Computed values

cubic GaAs(110)/tetragonal K2HgO2(001) stack by r2SCAN+rVV10 → work per unit area to separate the interface into two free surfaces 0.179 J m-2, shortest nearest-neighbour distance across the interface 3.43 Å, interface dipole barrier 0.842 eV
Sr2La2CoW2O12 (R-3m) by r2SCAN+U → E_hull 37 meV/atom, mass density 7.37 g/cm3
Sc6Al2CN (Fm-3m), [111] axis strained uniaxially by -2.4% by r2SCAN → calculated electronic band gap 0.00 eV
ZrWCoSi2 (I-4m2), W-site Mo (Mo_W), 1/5 substitution by PBEsol → substitution energy E_sub -0.42 eV
CuMnAs (P4/nmm) by PBEsol (remark: not the ground state) → lowest zone-center optical phonon frequency (negative if imaginary) 60.93 cm^-1
NaCeP2Se6 (P21/c) by r2SCAN0 → calculated electronic band gap 3.97 eV
Ga2SiTe5 (P21) by r2SCAN+rVV10 → mass density 5.32 g/cm3, energy relative to competing phases 33 meV/atom, energy of cohesion 3.16 eV per atom
ordered chalcopyrite zinc tin phosphide, Sn-site Sb (Sb_Sn) by DD-RSH-CAM → charge-state transition level (+/0) referenced to the VBM 1.45 eV, donor ionization energy (+/0) 0.30 eV